* Cu2 In3 La3 Pt1 (No. 189): r2SCAN meta-GGA theoretical band gap with spin-orbit coupling 0.00 eV
* In3 Np1 (No. 221): DFT (PBEsol) volume 23.6 Å³ per atom
* Li7 O6 Ta1 (No. 146): r2SCAN meta-GGA hole Frohlich coupling 4.28, hole polaron binding 374 meV, mean longitudinal polar phonon 83 meV
* non-crystalline Sc₄₀O₆₀ (at.%), point defect Cuᵢ, mean over sites, Fermi level at the valence band's top, against fcc Cu: r2SCAN meta-GGA (remark: the same calculation in HSE06 failed its lab check; a learned potential made the glass) formation energy (charge +2) -2.07 eV, formation energy (charge +1) -0.60 eV, formation energy (charge 0) 3.06 eV, formation energy (charge -1) 6.23 eV
* Ba4 Cu1 Pd1 Zn2 (No. 187): r2SCAN+rVV10 (remark: metallic, and in good metals electrons carry most of the heat) bulk over shear modulus 3.28, longitudinal sound speed 2.17 km/s, transverse sound speed 1.01 km/s, mean sound speed 1.14 km/s, Debye temperature 102 K, minimum lattice thermal conductivity 0.21 W/(m K)
* H1 O5 Pr1 S1 (No. 14): r2SCAN meta-GGA mean on site force constant (Pr) 205 N/m, mean on site force constant (H) 277 N/m, mean on site force constant (S) 1249 N/m, mean on site force constant (O) 368 N/m
* non-crystalline (Al₂O₃)₀.₂₃₁(SiO₂)₀.₄₆₂(Y₂O₃)₀.₂(P₂O₅)₀.₁₀₈: r2SCAN+rVV10 (remark: a learned potential made the glass) density 3.33 g/cm³
* Nb3 Ru1 (No. 225), at 15 GPa: AM05 lowest optical phonon at the zone centre (negative if imaginary) 221.0 cm⁻¹
* As2 Ca2 Cs1 Rb1 (No. 99): DFT (PBEsol) hole mass (harmonic mean over directions) 0.799 m_e, shear modulus (Hill average) 11.06 GPa, Young's modulus (Hill average) 28.48 GPa, elastic constant C11 46.31 GPa, elastic constant C12 6.28 GPa
* Sr3(BO3)P (P63/mmc), neutral P vacancy, P-rich: r2SCAN meta-GGA formation energy 4.74 eV
* Cl1 H2 N3 Sr6 (No. 164): r2SCAN meta-GGA mean electron effective mass 0.90 electron masses
* Cs2 F6 Pb1 (No. 164): r2SCAN meta-GGA field gradient Vzz (Cs) -1.08 ×10²¹ V/m², field gradient's asymmetry (Cs) 0.00, quadrupole coupling size (Cs) 0.090 MHz, highest NQR line (Cs) 0.019 MHz, field gradient Vzz (Pb) 8.44 ×10²¹ V/m², field gradient's asymmetry (Pb) 0.00
* O1 Se1 Zr1 (No. 62): r2SCAN+rVV10 volume 18.2 Å³ per atom
* N2 Pb1 Sc3 (No. 194): DFT (PBEsol) bulk modulus 131 GPa
* Au2 Be3 Pd1 (No. 99): r2SCAN meta-GGA shear modulus 48 GPa, Young's modulus 129 GPa
* Ag1 Al1 Be2 O4 (No. 166): HSE06 hybrid DFT net magnetic moment 0.00 μB per atom